Calculated properties

When cubic Li2Fe3F8 in No. 212 (temperature: 300, grain: 20) is calculated with r2SCAN+U, the Γ_4ph/Γ_total of heat-carrying phonons at 300 K (r2SCAN+U, BTE) is 7.5 % and the phonon mean free path at 50% cumulative lattice thermal conductivity at 300 K (BTE, r2SCAN+U) is 36.8 nm.